Q: What does SCAN give for Mn3AlB (No. 221)?
A: The cell volume is 64.95 Å³ and the number of atoms in the cell is 5.

Task: estimate the BEEF-vdW result for Fe2CoGe (No. 123).
Answer: cell volume (4 atoms) 47.77 Å³

Task: estimate the HSE result for CuZn2Au3Si2Te8 (No. 81).
Answer: cell volume (16 atoms) 458.7 Å³

Q: What does MACE-MPA-0 (machine-learned potential) give for Be3Y2As4 (P-6m2)?
A: The cell volume is 198.3 Å³ and the number of formula units Z is 1.

Q: What does AM05 give for SiC7 (No. 8)?
A: The cell volume (Z = 2) is 108.9 Å³.

Task: estimate the GFN1-xTB (tight binding) result for titanium dioxide (No. 227).
Answer: cell volume 508.5 Å³ and number of atoms in the cell 24

Task: estimate the HSE result for AgCNTe (No. 160).
Answer: cell volume (hexagonal axes, 12 atoms) 362.0 Å³

Task: estimate the r²SCAN result for MgCd2S3 (No. 36).
Answer: cell volume 586.5 Å³ and number of atoms in the cell 24

Task: estimate the r²SCAN result for CsLiAuSCl (Pnma).
Answer: cell volume 643.8 Å³ and number of atoms in the cell 20

Task: estimate the r²SCAN result for Ni2Pt2As5 (No. 187).
Answer: cell volume 153.5 Å³ and number of atoms in the cell 9

Task: estimate the DFT-LDA result for CsLuSeTe (No. 25).
Answer: cell volume 171.9 Å³ and number of atoms in the cell 4

Q: What does GGA-PBEsol give for copper aluminum diselenide (No. 156)?
A: The cell volume is 86.40 Å³, the number of atoms in the cell is 4 and the volume per atom is 21.60 Å³.

Q: What does r²SCAN give for Co8Li3ZnGe4 (No. 139)?
A: The cell volume is 357.9 Å³ and the number of atoms in the cell is 32.

Q: What does optB88-vdW give for Lu2PdAl6 (No. 164) (remark: doubtful: the cell isn't fully relaxed)?
A: The cell volume (Z = 1) is 166.5 Å³.

Task: estimate the r²SCAN result for Sc4AgAu5 (No. 123).
Answer: cell volume 189.4 Å³ and number of atoms in the cell 10

Task: estimate the PET-OMat-S+D3(BJ) (machine-learned potential) result for YScInN3 (No. 65).
Answer: cell volume (24 atoms) 308.8 Å³

Task: estimate the HSE result for Cs2ZrCl6 (Fm-3m).
Answer: cell volume 1213 Å³, number of atoms in the cell 36 and volume per atom 33.69 Å³

Q: What does r²SCAN give for CoP2 (P21/c)?
A: The cell volume (Z = 4) is 155.2 Å³.

Task: estimate the r²SCAN result for Mg3Zn2O5 (No. 156).
Answer: cell volume 821.6 Å³ and number of atoms in the cell 80

Q: What does r²SCAN give for copper(II) hexafluorotitanate (No. 2)?
A: The cell volume (8 atoms) is 101.1 Å³.

Q: What does PET-OMat-S (machine-learned potential) give for HfTa2C3 (P-3m1)?
A: The cell volume (Z = 1) is 69.66 Å³ and the volume per atom is 11.61 Å³.

Task: estimate the GGA-PBE result for Cd3SSe2 (No. 8).
Answer: cell volume 685.6 Å³ and number of formula units Z 4

Q: What does HSE06+D3 give for Ag2HfBr2Cl4 (No. 12)?
A: The cell volume is 497.9 Å³ and the number of formula units Z is 2.

Q: What does BEEF-vdW give for Cs2NaBi (No. 194)?
A: The cell volume (8 atoms) is 419.0 Å³.

Q: What does PBEsol+D3 give for AlBN2 (No. 156)?
A: The cell volume (4 atoms) is 32.70 Å³.

Task: estimate the Stillinger-Weber (force field) result for Cd2Hg2STe3 (R3m).
Answer: cell volume (hexagonal axes) 753.3 Å³, number of atoms in the cell 24 and volume per atom 31.39 Å³

Q: What does PBE+D3(BJ) give for InSn (No. 123)?
A: The cell volume is 54.04 Å³ and the number of atoms in the cell is 2.

Q: What does r²SCAN give for B1 ytterbium telluride?
A: The cell volume is 246.6 Å³ and the number of formula units Z is 4.

Q: What does SevenNet-0 (machine-learned potential) give for InGa2AlSb4 (No. 160)?
A: The cell volume (hexagonal axes) is 759.9 Å³ and the number of formula units Z is 3.

Task: estimate the r²SCAN result for ThFeH8 (Amm2).
Answer: cell volume 141.6 Å³, number of atoms in the cell 20 and volume per atom 7.080 Å³

Q: What does r2SCAN+D3(BJ) give for CuC4N3 (No. 46) (remark: doubtful: it relaxed to a cell whose proportions differ from the given one's by over 8%)?
A: The cell volume (32 atoms) is 433.8 Å³.

Task: estimate the r²SCAN result for Zr2TiPt4Si4 (Immm).
Answer: cell volume (Z = 2) 352.8 Å³